Calculated properties

Within DFT (r2SCAN), FrOsF6 (R-3m) is found to have an energy above the convex hull of 0.0 meV atom⁻¹, a ρ of 5.57 g/cm3 and a formation energy with SOC of -2.407 eV per atom. Li2CuPtO4 (P2/m) was studied in r²SCAN+U, where its energy above the convex hull equals 31 meV atom⁻¹, its ρ equals 7.28 g/cm3 and its formation energy with SOC equals -1.360 eV per atom. C13H15NO (P-1) was studied in r²SCAN+rVV10, where its energy above the convex hull equals 104 meV atom⁻¹, its cohesive energy of the solid equals 4.92 eV per atom and its ρ equals 1.35 g/cm3. Within DFT (r2SCAN), CsAgBe2F6 (C2/c) is found to have an energy above the convex hull of 32 meV atom⁻¹, a cohesive energy of the solid of 4.60 eV per atom and a ρ of 4.23 g/cm3. InTiF6 (P-1) was studied in r²SCAN+U, where its energy above the convex hull equals 4 meV atom⁻¹ and its ρ equals 4.06 g/cm3. Within r²SCAN+rVV10, C16H17NO5S (P-1) is found to have an energy above the convex hull of 260 meV atom⁻¹, a cohesive energy of the solid of 4.85 eV per atom and a ρ of 1.43 g/cm3. Rb2ZnNiF6 (Fm-3m) was studied in r²SCAN+U, where its energy above the convex hull equals 2 meV atom⁻¹ and its ρ equals 4.96 g/cm3. Na2S5 (sodium pentasulfide) (Pnma) was studied in DFT (r2SCAN), where its energy above the convex hull equals 0.0 meV atom⁻¹, its cohesive energy of the solid equals 3.03 eV per atom and its ρ equals 2.11 g/cm3. As measured, it has a density of 2.08 g/cm³. LuBi3O6 (R-3) was studied in DFT (r2SCAN), where its energy above the convex hull equals 67 meV atom⁻¹, its cohesive energy of the solid equals 4.68 eV per atom, its ρ equals 8.83 g/cm3 and its formation energy with SOC equals -1.727 eV per atom. Ag4ZnF6 (P4/mnc) was studied in DFT (r2SCAN), where its energy above the convex hull equals 54 meV atom⁻¹, its cohesive energy of the solid equals 3.16 eV per atom and its ρ equals 6.66 g/cm3. Within r²SCAN+U+rVV10, RbCuMnCl5 (C2/c) is found to have an energy above the convex hull of 60 meV atom⁻¹ and a ρ of 3.12 g/cm3. Within r²SCAN+rVV10, K2PbSnBr6 (R3) is found to have an energy above the convex hull of 41 meV atom⁻¹, a cohesive energy of the solid of 3.07 eV per atom, a ρ of 4.00 g/cm3 and a formation energy with SOC of -1.304 eV per atom. Within r²SCAN+rVV10, Cs3Cu2NpCl9 (C2/m) is found to have an energy above the convex hull of 39 meV atom⁻¹, a cohesive energy of the solid of 3.72 eV per atom, a ρ of 4.38 g/cm3 and a formation energy with SOC of -1.895 eV per atom. C14H14BrNO5 (P21) was studied in r²SCAN+rVV10, where its energy above the convex hull equals 320 meV atom⁻¹, its cohesive energy of the solid equals 4.84 eV per atom and its ρ equals 1.74 g/cm3. Within DFT (r2SCAN), Sr13Ni2 (P-1) is found to have an energy above the convex hull of 16 meV atom⁻¹, a cohesive energy of the solid of 2.17 eV per atom and a ρ of 2.85 g/cm3. SrB2Cl8 (C2/c) was studied in r²SCAN+rVV10, where its energy above the convex hull equals 37 meV atom⁻¹, its cohesive energy of the solid equals 3.89 eV per atom and its ρ equals 2.43 g/cm3.